Q: What does r2SCAN give for the Sr-Pt-Al compound Sr4Pt9Al24 [P-1]?
A: The Pt 5d orbital occupancy per atom is 9.0, the occupied Pt 5d band centre relative to EF is -4.32 eV, the Al 3p orbital occupancy per atom is 2.2 and the occupied Al 3p band centre relative to EF is -3.44 eV.